TiRuAl2 (F-43m) by PET-OMAD-S (machine-learned potential) -> unit cell volume 228.2 Å³, number of formula units Z 4